NiCo3 [Pm-3m, cubic], under 4.5 GPa pressure / HISS / calculated band gap: 0.00 eV
Hf2Ti3NbN6 [P4/mmm] / r2SCAN meta-GGA / calculated band gap: 0.00 eV
Pd3Ni3Ge2Si [P-62m, hexagonal] / r2SCAN meta-GGA / calculated band gap: 0.00 eV
monoclinic CaGe2O5 / HSE06 hybrid DFT / calculated band gap: 4.63 eV